First-principles data

GaScAl2N4 [I-4m2, no. 119] by optB88-vdW => unit cell volume 156.3 Å³, number of formula units Z 2
Cu2GePBi [P4mm, no. 99] by PET-MAD-S 1.6 (machine-learned potential) => unit cell volume 99.58 Å³, number of atoms in the cell 5
ScNi6Sn6 [P6/mmm, no. 191] by r²SCAN => unit cell volume 210.7 Å³, number of atoms in the cell 13
LuBiCl6 [R-3, no. 148] by r2SCAN+rVV10 => unit cell volume (hexagonal axes, Z = 3) 651.4 Å³